Simulation summary

a (110)-oriented Gd3Al5O12 garnet surface (terminated by a half-occupied layer of Al over O) was studied in DFT (r2SCAN), where its energy of occupied surface states above the valence band maximum equals 0.74 eV, its energy of the lowest unoccupied surface state below the CBM equals 0.27 eV and its half the trace of the surface stress tensor (tensile positive) equals -1.4 N/m.
Ir2CoNi (I4/mmm) was studied in DFT (r2SCAN), where its unit-cell edge length a equals 3.781 Å and its lattice constant c equals 7.141 Å.
SrGaWO5 (C2/c) was studied in r²SCAN+U, where its NN Ga–O separation equals 1.83 Å, its NN W–O separation equals 1.94 Å and its NN Sr–O separation equals 2.48 Å.
ZnNiPdO4 (Imma) was studied in r²SCAN+U shifted to the HSE06 gap, where its theoretical offset of the absorption onset above the band gap equals 0.78 eV, its absorption threshold for vertical transitions at α = 10 μm⁻¹ equals 2.90 eV, its optical absorption coefficient for vertical transitions at a wavelength of 589 nm equals 2.5 per μm and its photovoltaic efficiency limit of a 0.5 μm film from direct optical transitions equals 12.8 %.
Within BLYP, antifluorite Mg2Ge (Fm-3m) is found to have an average volume per atom of 23 A^3/atom.
La3Cu2In4 (C2/m) was studied in DFT (r2SCAN), where its Cu-site V_zz equals 6.72 ×10²¹ V/m², its EFG asymmetry (Cu) equals 0.12, its magnitude of the Cu quadrupole coupling constant equals 35.7 MHz and its position of the highest-frequency peak in the copper NQR spectrum equals 17.9 MHz.
Within r²SCAN+rVV10, Cs2TcBr5Cl (I4mm) is found to have a net magnetization of 0.0 μB per atom.
CaLa4Au5 (P4/mmm) was studied in DFT (r2SCAN), where its ε′(633 nm) equals -7.2 and its Im(ε) at 633 nm equals 14.
Cu2BeSnTe4 (I-4) was studied in r²SCAN+rVV10, where its theoretical spin-orbit-corrected direct band-gap energy equals 0.29 eV.
a silver(111) contact to cubic hafnium oxide (110), lattice match 2 was studied in r²SCAN+rVV10 with HSE06 band edges (remark: this method failed a lab check: a barrier's change between two metals on one substrate), where its Schottky barrier Φ_n equals 2.43 eV and its Schottky barrier Φ_p equals 3.00 eV.
P63/mmc Ti(10-10) on R32 Ni3Se2(10-11) was studied in r²SCAN+rVV10, where its W_sep equals 3.34 J m⁻², its minimum atom–atom distance between film and substrate equals 2.40 Å and its Φ(Ti) − Φ(Ni3Se2) equals -0.72 eV.
Within PBEsol+SOC, the Co_C defect in CN (Pnnm) (1 in 16) is found to have a total spin moment per cell of 1 μB, a largest local magnetic moment (spin contribution) of 0.593 μB and a max. abs. orbital moment on a single atom of 0.021 μB.
Ce8Re13B12 (R-3m) was studied in DFT (r2SCAN), where its absorptive part of the interband relative permittivity at 3 eV equals 21 and its absorptive part of the interband relative permittivity at 5 eV equals 13.
Sb2SeS2 (R-3m) was studied in HSE06 with spin–orbit coupling, where its intrinsic Seebeck coefficient at 600 K equals -206 uV/K and its intrinsic Seebeck coefficient at 900 K equals -112 uV/K.
Within hybrid DFT (HSE06), NaBaScWO6 (F-43m) (remark: without LO-TO splitting) is found to have an ω_max(Γ) of 899 cm-1.
Ce6OsBr10 (P-1) was studied in r²SCAN+U, where its electron DOS mass m_de equals 12 m_e, its effective density of states at the conduction band edge at room temperature equals 1e+21 per cm³, its gap to the next-higher conduction band in the same spin channel equals 0.00 eV, its effective mass of holes equals 17 m_e, its valence-band density-of-states effective mass equals 7.0 m_e and its valence band effective density of states N_v at room temperature equals 4.7e+20 per cm³.
Ba2MnTiO6 (R-3m) was studied in r²SCAN+U, where its bulk modulus B equals 140 GPa.
As measured, Si (phase not stated) has a linear thermal expansion coefficient of 2.6 10⁻⁶/K (substrate, simulation input). Within DFT (r2SCAN), hexagonal diamond Si (P6_3/mmc) is found to have a directionally averaged linear thermal expansion coefficient α_L at 100 K of -0.3 ppm/°C, a directionally averaged linear thermal expansion coefficient α_L at 200 K of 1.6 ppm/°C, a directionally averaged linear thermal expansion coefficient α_L at room temperature of 2.8 ppm/°C, a directionally averaged linear thermal expansion coefficient α_L at 400 K of 3.4 ppm/°C, a directionally averaged linear thermal expansion coefficient α_L at 500 K of 3.7 ppm/°C and a directionally averaged linear thermal expansion coefficient α_L at 700 K of 4.0 ppm/°C.
MgRh4Ir (C2/m) was studied in DFT (r2SCAN), where its Mg-site V_zz equals 1.07 ×10²¹ V/m², its EFG asymmetry (Mg) equals 0.25, its magnitude of the Mg quadrupole coupling constant equals 5.13 MHz and its position of the highest-frequency peak in the magnesium NQR spectrum equals 1.52 MHz.
Within DFT (r2SCAN), Zr3Ti2 (C2/c) is found to have a colour parameter L* of 82, a CIE a* of 1, a CIELAB b* (+ yellow, − blue) of 1 and a CIELAB chroma C* of 1.
Within hybrid DFT (HSE06), Cs3Na2SnP3 (Cmce) is found to have a clamped-ion dielectric permittivity ε(∞) of 5.66, a RI of 2.38, an optical anisotropy Δn of 0.196, a sub-bandgap reflectance of 0.167 and an α_e of 40.5 Å³ per formula unit.
MgGa2Te4 (P-42m) (at 600 K) was studied in r²SCAN+rVV10, where its lattice contribution to the thermal conductivity parallel to a equals 3.1 W/m-K, its LTC along the b-axis equals 3.1 W/m-K and its κ_ph ∥ c equals 1.6 W/m-K.
Within r²SCAN+rVV10, CrP2S7 (C2) (at 300 K) is found to have a median mean free path Λ of thermal energy carriers of 7.3 nm, a median v_g (heat carriers) of 2.1 km/s and a median lifetime of heat-carrying phonons of 2.7 ps.
AcTiO3Cl (C2/m) was studied in DFT (r2SCAN), where its electron effective mass along b equals 5.8 m_e and its electron mass parallel to the a-axis equals 14 m_e.
Ag2MnGeS4 (I-42m) was studied in DFT (r2SCAN), where its highest spin moment in any atom-centred sphere equals 4.21 μB.
ZrSn2S2Se4 (P3m1) (+2.4% uniaxial strain along [0001], other dimensions held) was studied in MACE-MPA-0+D3(BJ) (machine-learned potential) (remark: without LO-TO splitting), where its ω_max(Γ) equals 309 cm-1.
Within DFT (r2SCAN), B2 YbAg is found to have a bulk modulus B of 53 GPa.
Within r²SCAN (on a learned potential's structures, which DFT didn't relax again where its forces were small, with any size correction from that potential's own relaxations), Mg2ZnO3 (P-3m1) (remark: here with no correction for the supercell's size) is found to have a copper interstitial migration energy along the most favorable pathway of 0.135 eV.
Within DFT (r2SCAN), SrMg12 (I4/mmm) is found to have a bulk modulus B of 36 GPa.
Within r²SCAN+rVV10, the dititanium nitride (110)/hafnium(0001) interface is found to have a W_sep of 3.57 J m⁻², an interfacial work of adhesion (bounded above by 2γ of the metal) of 3.57 J m⁻², an angle of contact of 50 degrees and an interlayer distance at the interface of 1.75 Å.
La8Al2Ge (C2/m) was studied in DFT (r2SCAN), where its maximum ρλ over the transport axes equals 40.5 ×10⁻¹⁶ Ω m².
BaScOsO6 (P312) was studied in DFT (r2SCAN), where its μ_Os equals 0.45 μB and its μ_O equals 0.04 μB.